| crystal | symmetry | system | method | remark | result |
|---|---|---|---|---|---|
| BaCu2SnS4 | P3121, no. 152 | - | r²SCAN | - | stiffness coefficient c11 94.8 GPa; stiffness coefficient c12 38.8 GPa; stiffness coefficient c13 42.1 GPa; stiffness coefficient c33 96.9 GPa; stiffness coefficient c44 28.3 GPa; stiffness coefficient c14 -0.7 GPa |
| Nb4W3Mo2 | P-3m1, no. 164 | (10-10) facet, film 11.7 angstroms in thickness | r2SCAN+SOC | doubtful: it includes the strain energy of another functional's geometry | γ_surf 3.22 J/m^2 |